Computed values

At the HSE06 level, Pb3SSe2 in C2/m shows a calculated band gap of 0.74 eV. At the r2SCAN+rVV10 level, Cs₂KTlBr₆ in Fm-3m shows an energy of formation of -1.47 eV/atom. According to r²SCAN, YRh₂In₅ in Immm has a field gradient Vzz (Y) of 11.6 ×10²¹ V/m², a field gradient's asymmetry (Y) of 0.41, a field gradient Vzz (Rh) of 4.54 ×10²¹ V/m² and a field gradient's asymmetry (Rh) of 0.20. According to r²SCAN, VNi₁₂Ga₃ in P4/mmm has a site moments (V) of -0.13 μB. At the r²SCAN level, Ba₂Ag₆ZnSn in R-3m shows a states at the Fermi level per eV per atom of its element (Ba 5d) of 0.57, a states at the Fermi level per eV per atom of its element (Ag 4d) of 0.030, a states at the Fermi level per eV per atom of its element (Zn 3d) of 0.005, a states at the Fermi level per eV per atom of its element (Sn 5s) of 0.041 and a states at the Fermi level per eV per atom of its element (Sn 5p) of 0.38. At the r2SCAN+rVV10 level, BaTm₂Se₄ in Pnma (for T = 300 K) shows a median speed (heat carriers along the worst direction) of 1.4 km/s and a median lifetime (heat carriers along the worst direction) of 22 ps. According to r²SCAN, RhPd₇ in Fm-3m has a net moment of 0.54 μB/atom. According to r²SCAN, MgZr₂In₃ in Cmmm has a wavelength (dip in reflectance) of 620 nm and a reflectance (dip in reflectance) of 48 %.